Calculated properties

orthorhombic HgMg4Se2Te3 in Imm2, No. 44, in the Mg4MnSe2Te3 lattice | MACE-MPA-0 (machine-learned potential) (remark: without LO-TO splitting) | ω_max(Γ): 283 cm⁻¹
monoclinic MgCl2·2H2O in C2/m, No. 12 | r2SCAN+rVV10 | rms vibrational amplitude of magnesium along a single axis at T = 0 K: 0.061 Å | rms vibrational amplitude of oxygen along a single axis at T = 0 K: 0.080 Å | rms vibrational amplitude of hydrogen along a single axis at T = 0 K: 0.158 Å | rms vibrational amplitude of chlorine along a single axis at T = 0 K: 0.061 Å
orthorhombic tantalum titanium carbide TaTi2C in Cmmm, No. 65 | PET-OMat-S (machine-learned potential) (remark: without LO-TO splitting) | ω_max(Γ): 670 cm⁻¹
tetragonal ZnCdSi2P4 in I-4, No. 82 | a thermal average over PBEsol's bands (fitted to HSE06's, with spin-orbit coupling) | HSE06 conductivity effective mass of electrons: 0.406 m_0
tetragonal ordered Mg0.6Zn0.4 in P42/mnm, No. 136 | DFT (r2SCAN) | mean atoms-in-molecules (AIM) basin volume for Mg: 8.6 Å³ | mean atoms-in-molecules (AIM) basin volume for Zn: 33.8 Å³
cubic NbFe4Ru intermetallic in F-43m, No. 216 | r2SCAN + spin-orbit coupling | Nb orbital moment for magnetization along the a axis: -0.019 μB | Fe orbital moment for magnetization along the a axis: 0.048 μB | Ru orbital moment for magnetization along the a axis: 0.059 μB
amorphous Sn62Zn30In8 oxide | r2SCAN with HSE06's shift (remark: a learned potential made the glass) | RI at 633 nm: 2.079
1L-MoSSe (S side down) contacted by aluminum(110) | r2SCAN+rVV10 | work of separation without relaxation: 0.777 J m⁻² | height of the monolayer above the substrate surface: 2.406 Å | contact work function: 4.095 eV
orthorhombic Mg3RhIn intermetallic in Cmcm, No. 63 | DFT (r2SCAN) | reflectivity at 450 nm: 53 % | reflectivity at 550 nm: 53 % | reflectivity at 633 nm: 59 % | reflectivity at 650 nm: 61 %
LiFe(O2)2 in P42/n | r2SCAN+U | maximum magnetic moment on an individual atom: 3.63 μB | magnetic polarization J: 0.00 T | energy gain of the FM state over the most stable alternative spin configuration: -94 meV per magnetic atom
InSbSe3, atomically thin sheet | HSEsol | ionisation energy: 5.5 eV
cubic magnesium nitrate (Mg(NO3)2) in Pa-3, No. 205, (100) slab, O termination above NO | DFT (r2SCAN) | theoretical surface bandgap E_g: 3.29 eV